DFT results

compound & symmetry & theory & remark & result \\
\hline
CuO & P42/mmc & r2SCAN & - & cell volume V 42.93 Å³; number of atoms in the cell 4; volume per atom 10.73 Å³ \\
Zr₅Se₂S₄ & C2/m & r2SCAN & - & cell volume V (22 atoms) 431.6 Å³; volume per atom 19.62 Å³ \\
Ca₃PtO₄ & I4/mmm & HSE06 & - & cell volume V (16 atoms) 219.2 Å³; volume per atom 13.70 Å³ \\
LuNiGa5 & P4/mmm & r2SCAN & - & cell volume V (Z = 1) 116.0 Å³ \\
LaCuS₂ & P3m1 & HSE06 & - & cell volume V (4 atoms) 92.53 Å³ \\
ZnCS₃ & R3̄c & r2SCAN & - & cell volume V (hexagonal axes) 517.2 Å³; number of formula units Z 6 \\
HfMo₂Se₄Te₂ & P3m1 & r2SCAN+rVV10 & - & cell volume V 219.8 Å³; number of formula units Z 1 \\
Li₂(N₃)Cl & C222 & PBE & - & cell volume V (Z = 4) 492.7 Å³ \\
LaWB4 & P6/mmm & r2SCAN & - & cell volume V 64.68 Å³; number of atoms in the cell 6 \\
SrPt₃Zn₂ & P6/mmm & r2SCAN & - & cell volume V 108.7 Å³; number of formula units Z 1 \\
La₃Al₂Ga₂ & Immm & r2SCAN+SOC & - & cell volume V (Z = 2) 381.6 Å³ \\
CaScIn4O8 & R3m & r2SCAN & - & cell volume V (hexagonal axes) 590.5 Å³; number of atoms in the cell 42 \\
HfZrZn₂ & Cmm2 & PBEsol & - & cell volume V 140.5 Å³; number of formula units Z 2 \\
CaRhNiSn2 & I-4m2 & SevenNet-l3i5 (machine-learned potential) & - & cell volume V 215.2 Å³; number of formula units Z 2; volume per atom 21.52 Å³ \\
cubic SrTiO₃ & Pm3̄m & HSE06 & - & cell volume V 59.10 Å³; number of atoms in the cell 5; volume per atom 11.82 Å³ \\
chalcopyrite BeSnAs₂ & I4̄2d & r2SCAN & - & cell volume V (16 atoms) 355.8 Å³ \\
CdI2-type MnI₂ & - & rev-vdW-DF2 & - & cell volume V (3 atoms) 98.46 Å³; volume per atom 32.82 Å³ \\
BaIrPtS4O2 & C2 & SevenNet-0 (machine-learned potential) & - & cell volume V 371.0 Å³; number of formula units Z 2 \\
CuCoAl & Pmmm & PET-OMat-S (machine-learned potential) & - & cell volume V (3 atoms) 42.66 Å³ \\
Ni₅Be & Cmmm & r2SCAN & - & cell volume V 120.4 Å³; number of atoms in the cell 12; volume per atom 10.03 Å³ \\
Na₂Lu₄Si₈PN₁₇ & Cm & r2SCAN & - & cell volume V 752.6 Å³; number of formula units Z 2 \\
SrCeN₂ & R3̄m & r2SCAN & - & cell volume V (hexagonal axes, Z = 6) 421.7 Å³; volume per atom 17.57 Å³ \\
GdThTe₆ & Amm2 & r2SCAN & - & cell volume V (Z = 2) 512.2 Å³ \\
V2BC & Cmcm & r2SCAN & - & cell volume V 145.4 Å³; number of formula units Z 4; volume per atom 9.090 Å³ \\
NbMn₄Mo₅ & P4/mmm & r2SCAN & doubtful & cell volume V (10 atoms) 147.6 Å³; volume per atom 14.76 Å³ \\
Hf₃O & R3̄c & PBEsol & - & cell volume V (hexagonal axes, 24 atoms) 399.7 Å³; volume per atom 16.65 Å³ \\
LaAgSb₂ & P4/nmm & vdW-DF3-opt2 & - & cell volume V (Z = 2) 209.6 Å³ \\
GaMo₄S₈ & F4̄3m & optB86b-vdW & - & cell volume V 925.6 Å³; number of atoms in the cell 52 \\
B₄PAsSb₂ & I4̄2m & PBEsol & - & cell volume V (16 atoms) 240.5 Å³; volume per atom 15.03 Å³ \\
TiTaC₂ & P4/mmm & PBEsol & - & cell volume V (Z = 1) 41.93 Å³ \\
V5GaC2 & Immm & r2SCAN & - & cell volume V 181.1 Å³; number of atoms in the cell 16 \\
K₃CeV₂O₈ & P3̄m1 & r2SCAN+U & - & cell volume V 241.5 Å³; number of atoms in the cell 14 \\